DFT results

Calculations on TiMo₂NbC₂ in No. 6 with hybrid DFT (HSE06) yield a volume of the unit cell of 76.23 Å³, a number of atoms in the cell of 6 and a volume per atom of 12.71 Å³.
Calculations on K₂Zn₃N₂Te in No. 191 with PET-MAD-S 1.6 (machine-learned potential) yield a unit-cell volume of 204.3 Å³ and a number of atoms in the cell of 8.